DFT results

Calculations on ScNbIr2Sb2 (Pmn21, orthorhombic) with r2SCAN + spin-orbit coupling (remark: The undoped crystal's own electrons and holes change the coefficient by 10 μV/K or more up to 10¹⁸ per cm³ at 600 K and up to 10¹⁹ at 900 K, and the second set's often at heavier doping and lower temperature too. Those values, of which some even have their sign reversed, hang on the gap, and on giving electrons and holes the same relaxation time. HSE06 gives these bands a gap of 0.94 eV) yield a S (undoped, τ ∝ 1/DOS, 300 K) of -218 μV K⁻¹, a S (undoped, τ ∝ 1/DOS, 600 K) of -79 μV K⁻¹ and a S (undoped, τ ∝ 1/DOS, 900 K) of -49 μV K⁻¹. Calculations on CdZnO2 (Pna21) with HSE06 + spin-orbit coupling yield a S (undoped, τ ∝ 1/DOS, 900 K) of -871 μV K⁻¹. With HSE06 + spin-orbit coupling, we obtain for BiSb3Te6 (R-3m, rhombohedral) a S (undoped, τ ∝ 1/DOS, 300 K) of -171 μV K⁻¹, a S (undoped, τ ∝ 1/DOS, 600 K) of -104 μV K⁻¹ and a S (undoped, τ ∝ 1/DOS, 900 K) of -90 μV K⁻¹. Calculations on Cs2P3 (Fmmm, orthorhombic) with r2SCAN + spin-orbit coupling (remark: The undoped crystal's own electrons and holes change the coefficient by 10 μV/K or more up to 10¹⁸ per cm³ at 900 K, and the second set's often at heavier doping and lower temperature too. Those values hang on the gap, and on giving electrons and holes the same relaxation time. r2SCAN usually makes a gap too narrow. HSE06 gives these bands a gap of 1.37 eV) yield a S (undoped, τ ∝ 1/DOS, 600 K) of -141 μV K⁻¹ and a S (undoped, τ ∝ 1/DOS, 900 K) of -81 μV K⁻¹. Calculations on Zn(NH3)2Se4 (P21, monoclinic) with HSE06 + spin-orbit coupling yield a S (undoped, τ ∝ 1/DOS, 900 K) of -976 μV K⁻¹. Calculations on TmCuPb (P63mc, hexagonal) with r2SCAN + spin-orbit coupling (remark: The undoped crystal's own electrons and holes change the coefficient by 10 μV/K or more up to 10²⁰ per cm³ at 300 K, up to 10²¹ at 600 K and up to 10²¹ at 900 K, and the second set's often at heavier doping and lower temperature too. Those values, of which some even have their sign reversed, hang on the overlap, and on giving electrons and holes the same relaxation time. r2SCAN can close a real gap. In the DFT code and without spin-orbit coupling, HSE06 gives these bands no gap) yield a S (undoped, τ ∝ 1/DOS, 300 K) of 2 μV K⁻¹, a S (undoped, τ ∝ 1/DOS, 600 K) of 6 μV K⁻¹ and a S (undoped, τ ∝ 1/DOS, 900 K) of 9 μV K⁻¹. With r2SCAN + spin-orbit coupling, we obtain for ordered AgTe0.5Se0.5 (Cm, monoclinic) (remark: The undoped crystal's own electrons and holes change the coefficient by 10 μV/K or more up to 10²¹ per cm³ at 300 K, up to 10²¹ at 600 K and up to 10²¹ at 900 K, and the second set's often at heavier doping and lower temperature too. Those values, of which some even have their sign reversed, hang on the overlap, and on giving electrons and holes the same relaxation time. r2SCAN can close a real gap. HSE06 gives these bands no gap) a S (undoped, τ ∝ 1/DOS, 300 K) of -7 μV K⁻¹, a S (undoped, τ ∝ 1/DOS, 600 K) of -13 μV K⁻¹ and a S (undoped, τ ∝ 1/DOS, 900 K) of -16 μV K⁻¹. With r2SCAN + spin-orbit coupling, we obtain for Ca4Cu3Zn2P5 (P63/mmc, hexagonal) (remark: The undoped crystal's own electrons and holes change the coefficient by 10 μV/K or more up to 10¹⁹ per cm³ at 300 K, up to 10¹⁹ at 600 K and up to 10²⁰ at 900 K, and the second set's often at heavier doping and lower temperature too. Those values hang on the gap, and on giving electrons and holes the same relaxation time. r2SCAN usually makes a gap too narrow. HSE06 gives these bands a gap of 0.59 eV) a S (undoped, τ ∝ 1/DOS, 300 K) of 208 μV K⁻¹, a S (undoped, τ ∝ 1/DOS, 600 K) of 163 μV K⁻¹ and a S (undoped, τ ∝ 1/DOS, 900 K) of 128 μV K⁻¹. With HSE06 + spin-orbit coupling, we obtain for PtSnSe (Pca21) a S (undoped, τ ∝ 1/DOS, 600 K) of -522 μV K⁻¹ and a S (undoped, τ ∝ 1/DOS, 900 K) of -341 μV K⁻¹. With r2SCAN + spin-orbit coupling, we obtain for RuIn3 (P42/mnm, tetragonal) (remark: The undoped crystal's own electrons and holes change the coefficient by 10 μV/K or more up to 10¹⁹ per cm³ at 600 K and up to 10²⁰ at 900 K, and the second set's often at heavier doping and lower temperature too. Those values hang on the gap, and on giving electrons and holes the same relaxation time. HSE06 gives these bands a gap of 0.56 eV) a S (undoped, τ ∝ 1/DOS, 300 K) of 478 μV K⁻¹, a S (undoped, τ ∝ 1/DOS, 600 K) of 311 μV K⁻¹ and a S (undoped, τ ∝ 1/DOS, 900 K) of 213 μV K⁻¹. Calculations on BaYAuTe2Se (Cmcm, orthorhombic) with HSE06 + spin-orbit coupling yield a S (undoped, τ ∝ 1/DOS, 600 K) of 514 μV K⁻¹ and a S (undoped, τ ∝ 1/DOS, 900 K) of 277 μV K⁻¹. With r2SCAN + spin-orbit coupling, we obtain for CuCd2InS4 (I-42m, tetragonal) (remark: The undoped crystal's own electrons and holes change the coefficient by 10 μV/K or more up to 10¹⁸ per cm³ at 600 K and up to 10¹⁹ at 900 K, and the second set's often at heavier doping and lower temperature too. Those values, of which some even have their sign reversed, hang on the gap, and on giving electrons and holes the same relaxation time. r2SCAN usually makes a gap too narrow. HSE06 gives these bands a gap of 1.47 eV) a S (undoped, τ ∝ 1/DOS, 600 K) of -452 μV K⁻¹ and a S (undoped, τ ∝ 1/DOS, 900 K) of -279 μV K⁻¹. With HSE06 + spin-orbit coupling, we obtain for NaCdSb (Pnma, orthorhombic) a S (undoped, τ ∝ 1/DOS, 300 K) of -431 μV K⁻¹, a S (undoped, τ ∝ 1/DOS, 600 K) of -309 μV K⁻¹ and a S (undoped, τ ∝ 1/DOS, 900 K) of -219 μV K⁻¹. Calculations on MgSn2O3 (Pnma, orthorhombic) with r2SCAN + spin-orbit coupling yield a S (undoped, τ ∝ 1/DOS, 600 K) of -560 μV K⁻¹ and a S (undoped, τ ∝ 1/DOS, 900 K) of -283 μV K⁻¹. With HSE06 + spin-orbit coupling, we obtain for LaBiOSe2 (P4/nmm) a S (undoped, τ ∝ 1/DOS, 300 K) of -436 μV K⁻¹, a S (undoped, τ ∝ 1/DOS, 600 K) of -220 μV K⁻¹ and a S (undoped, τ ∝ 1/DOS, 900 K) of -167 μV K⁻¹. Calculations on Ag2AlBO4 (I-4, tetragonal) with r2SCAN + spin-orbit coupling (remark: The undoped crystal's own electrons and holes change the coefficient by 10 μV/K or more up to 10¹⁸ per cm³ at 900 K, and the second set's often at heavier doping and lower temperature too. Those values hang on the gap, and on giving electrons and holes the same relaxation time. r2SCAN usually makes a gap too narrow. HSE06 gives these bands a gap of 2.44 eV; The holes are so heavy that they may hop rather than move in bands, which the calculation assumes) yield a S (undoped, τ ∝ 1/DOS, 900 K) of -649 μV K⁻¹. With r2SCAN + spin-orbit coupling, we obtain for AgHgSbSe2 (P21/m, monoclinic) (remark: The undoped crystal's own electrons and holes change the coefficient by 10 μV/K or more up to 10¹⁸ per cm³ at 300 K, up to 10¹⁹ at 600 K and up to 10²⁰ at 900 K, and the second set's often at heavier doping and lower temperature too. Those values, of which some even have their sign reversed, hang on the gap, and on giving electrons and holes the same relaxation time. r2SCAN usually makes a gap too narrow. HSE06 gives these bands a gap of 0.33 eV) a S (undoped, τ ∝ 1/DOS, 300 K) of 354 μV K⁻¹, a S (undoped, τ ∝ 1/DOS, 600 K) of 177 μV K⁻¹ and a S (undoped, τ ∝ 1/DOS, 900 K) of 83 μV K⁻¹. Calculations on YbZnSn (P63mc) with r2SCAN + spin-orbit coupling (remark: The undoped crystal's own electrons and holes change the coefficient by 10 μV/K or more up to 10²¹ per cm³ at 300 K, up to 10²¹ at 600 K and up to 10²¹ at 900 K, and the second set's often at heavier doping and lower temperature too. Those values, of which some even have their sign reversed, hang on the overlap, and on giving electrons and holes the same relaxation time. r2SCAN can close a real gap) yield a S (undoped, τ ∝ 1/DOS, 300 K) of -94 μV K⁻¹, a S (undoped, τ ∝ 1/DOS, 600 K) of -88 μV K⁻¹ and a S (undoped, τ ∝ 1/DOS, 900 K) of -71 μV K⁻¹. Calculations on Nb3S5 (P1, triclinic) with HSE06 + spin-orbit coupling yield a S (undoped, τ ∝ 1/DOS, 300 K) of 94 μV K⁻¹, a S (undoped, τ ∝ 1/DOS, 600 K) of 72 μV K⁻¹ and a S (undoped, τ ∝ 1/DOS, 900 K) of 59 μV K⁻¹. Calculations on Ag2CdGeS4 (Pmn21, orthorhombic) with HSE06 + spin-orbit coupling yield a S (undoped, τ ∝ 1/DOS, 900 K) of -977 μV K⁻¹. With r2SCAN + spin-orbit coupling, we obtain for AgTaS3 (Cmcm) (remark: The undoped crystal's own electrons and holes change the coefficient by 10 μV/K or more up to 10¹⁹ per cm³ at 300 K, up to 10²⁰ at 600 K and up to 10²⁰ at 900 K, and the second set's often at heavier doping and lower temperature too. Those values hang on the gap, and on giving electrons and holes the same relaxation time. r2SCAN usually makes a gap too narrow. HSE06 gives these bands a gap of 0.41 eV) a S (undoped, τ ∝ 1/DOS, 300 K) of 2 μV K⁻¹, a S (undoped, τ ∝ 1/DOS, 600 K) of 13 μV K⁻¹ and a S (undoped, τ ∝ 1/DOS, 900 K) of 21 μV K⁻¹. With r2SCAN + spin-orbit coupling, we obtain for Ga2AlAsTe3 (Cm, monoclinic) (remark: The undoped crystal's own electrons and holes change the coefficient by 10 μV/K or more up to 10¹⁹ per cm³ at 600 K and up to 10¹⁹ at 900 K, and the second set's often at heavier doping and lower temperature too. Those values, of which some even have their sign reversed, hang on the gap, and on giving electrons and holes the same relaxation time. r2SCAN usually makes a gap too narrow. HSE06 gives these bands a gap of 0.75 eV) a S (undoped, τ ∝ 1/DOS, 300 K) of -376 μV K⁻¹, a S (undoped, τ ∝ 1/DOS, 600 K) of -227 μV K⁻¹ and a S (undoped, τ ∝ 1/DOS, 900 K) of -156 μV K⁻¹. With r2SCAN + spin-orbit coupling, we obtain for YPSe2S2 (P-1, triclinic) a S (undoped, τ ∝ 1/DOS, 900 K) of -694 μV K⁻¹. With HSE06 + spin-orbit coupling, we obtain for CaIn2As2 (R-3m, rhombohedral) a S (undoped, τ ∝ 1/DOS, 300 K) of -700 μV K⁻¹, a S (undoped, τ ∝ 1/DOS, 600 K) of -346 μV K⁻¹ and a S (undoped, τ ∝ 1/DOS, 900 K) of -200 μV K⁻¹. Calculations on Mg3Ta6O11 (P-3m1, trigonal) with r2SCAN + spin-orbit coupling (remark: The undoped crystal's own electrons and holes change the coefficient by 10 μV/K or more up to 10¹⁹ per cm³ at 600 K and up to 10²⁰ at 900 K, and the second set's often at heavier doping and lower temperature too. Those values, of which some even have their sign reversed, hang on the gap, and on giving electrons and holes the same relaxation time. r2SCAN usually makes a gap too narrow. HSE06 gives these bands a gap of 1.17 eV) yield a S (undoped, τ ∝ 1/DOS, 300 K) of 395 μV K⁻¹, a S (undoped, τ ∝ 1/DOS, 600 K) of 122 μV K⁻¹ and a S (undoped, τ ∝ 1/DOS, 900 K) of 15 μV K⁻¹. With HSE06 + spin-orbit coupling, we obtain for NbIrS4 (Pmn21, orthorhombic) a S (undoped, τ ∝ 1/DOS, 600 K) of -339 μV K⁻¹ and a S (undoped, τ ∝ 1/DOS, 900 K) of -326 μV K⁻¹. Calculations on ZrRhSb (F-43m) with HSE06 + spin-orbit coupling yield a S (undoped, τ ∝ 1/DOS, 900 K) of 614 μV K⁻¹. With r2SCAN + spin-orbit coupling, we obtain for Cu2MgSiTe4 (I-42m, tetragonal) (remark: The undoped crystal's own electrons and holes change the coefficient by 10 μV/K or more up to 10¹⁸ per cm³ at 900 K, and the second set's often at heavier doping and lower temperature too. Those values hang on the gap, and on giving electrons and holes the same relaxation time. r2SCAN usually makes a gap too narrow. HSE06 gives these bands a gap of 1.37 eV) a S (undoped, τ ∝ 1/DOS, 600 K) of -112 μV K⁻¹ and a S (undoped, τ ∝ 1/DOS, 900 K) of -4 μV K⁻¹. Calculations on MgHfPd2Bi2 (I-42d) with HSE06 + spin-orbit coupling yield a S (undoped, τ ∝ 1/DOS, 300 K) of 32 μV K⁻¹, a S (undoped, τ ∝ 1/DOS, 600 K) of 31 μV K⁻¹ and a S (undoped, τ ∝ 1/DOS, 900 K) of 39 μV K⁻¹. With HSE06 + spin-orbit coupling, we obtain for KCu3Se2 (C2/m, monoclinic) a S (undoped, τ ∝ 1/DOS, 600 K) of -826 μV K⁻¹ and a S (undoped, τ ∝ 1/DOS, 900 K) of -552 μV K⁻¹. With r2SCAN + spin-orbit coupling, we obtain for RuPSe (P21/c, monoclinic) (remark: The undoped crystal's own electrons and holes change the coefficient by 10 μV/K or more up to 10¹⁹ per cm³ at 600 K and up to 10²⁰ at 900 K, and the second set's often at heavier doping and lower temperature too. Those values hang on the gap, and on giving electrons and holes the same relaxation time. r2SCAN usually makes a gap too narrow. HSE06 gives these bands a gap of 0.81 eV) a S (undoped, τ ∝ 1/DOS, 300 K) of 447 μV K⁻¹, a S (undoped, τ ∝ 1/DOS, 600 K) of 247 μV K⁻¹ and a S (undoped, τ ∝ 1/DOS, 900 K) of 176 μV K⁻¹. Calculations on Ti2Ru3As2 (R3m) with r2SCAN + spin-orbit coupling (remark: The undoped crystal's own electrons and holes change the coefficient by 10 μV/K or more up to 10¹⁸ per cm³ at 600 K and up to 10¹⁹ at 900 K, and the second set's often at heavier doping and lower temperature too. Those values hang on the gap, and on giving electrons and holes the same relaxation time. r2SCAN usually makes a gap too narrow. HSE06 gives these bands a gap of 0.86 eV) yield a S (undoped, τ ∝ 1/DOS, 300 K) of 783 μV K⁻¹, a S (undoped, τ ∝ 1/DOS, 600 K) of 410 μV K⁻¹ and a S (undoped, τ ∝ 1/DOS, 900 K) of 293 μV K⁻¹.